Simulation summary

formula & symmetry & system & functional & largest atomic shift in the host crystal [Å] \\
\hline
CuNi5Te8 & I-4m2 & neutral N interstitial, 28-atom cell & r²SCAN & 0.430 \\
Ti3ZnCN & P-3m1 & point defect B_i[0], 48-atom cell & r²SCAN & 0.295 \\
ordered Ga0.125Al0.875P0.875As0.125 & Cm & point defect Li_i[0], 32-atom cell & r²SCAN & 0.068 \\
SrMg8Ir4 & I4/mmm & point defect B_i[0], 52-atom cell & r²SCAN & 0.475 \\
Ti3GaC & Cmmm & point defect Ti_i[0], 30-atom cell & r²SCAN & 0.988 \\
SrMg4In8 & C2/m & point defect Mg_i[0], 26-atom cell & r²SCAN & 0.663 \\
Y2ZrO5 & C2/c & point defect Y_i[0], 32-atom cell & r²SCAN & 0.424 \\